DFT results

L10 CrPt [P4/mmm] was studied in PBE, where its unit-cell volume (2 atoms) equals 29.28 Å³ and its volume per atom equals 14.64 Å³.